Crystal & Space group & Method & Result \\
\hline
C9H13AgBr2N4S & P-1 & r2SCAN+rVV10 & E$_{form}$ -0.12 eV/atom \\
Ba$_4$O$_3$ & P$\bar{4}$3m & r2SCAN+rVV10 & E$_{form}$ -2.30 eV/atom \\
InCrSeF2 & P4/mmm & DFT (r2SCAN) & CIELAB lightness L* 67; redness (a*) 10; CIE 1976 b* coordinate 35; metric chroma C*$_{ab}$ 36 \\
Hg$_3$(AsO$_4$)Br & P2$_1$3 & DFT (r2SCAN) & arsenic electric field gradient (V$_{zz}$) -4.58 ×10²¹ V/m²; As quadrupolar asymmetry parameter η$_Q$ 0.00; absolute value of eQV_zz/h at the arsenic nucleus 34.5 MHz; highest-frequency As NQR line 17.2 MHz; bromine electric field gradient (V$_{zz}$) -4.66 ×10²¹ V/m²; Br quadrupolar asymmetry parameter η$_Q$ 0.00 \\
ordered Mg$_{0.25}$Zn$_{0.75}$Se & Pmn2$_1$ & HSE06, with r2SCAN's spin-orbit correction & calculated band gap E$_g$ in the photovoltaic cell 2.61 eV \\
CsTlO$_2$ & R$\bar{3}$m & r2SCAN+D3(BJ)-ATM & m$_e$* 0.32 m_e \\
CoMnSeO$_6$ & C2/c & r2SCAN + SOC & orbital magnetic moment of cobalt with spins along the b axis 0.004 Bohr magnetons \\
Ni$_2$CoSbO$_6$ & P1 & r2SCAN+U shifted to the HSE06 gap & refractive index extrapolated to infinite wavelength 2.26; high-frequency dielectric constant ε$_∞$ 5.11; refractive index at 589 nm 2.51; long-wavelength birefringence 0.200; birefringence Δn at 589 nm 0.395; photon energy at which the direct absorption coefficient reaches 1 μm⁻¹ 2.37 eV \\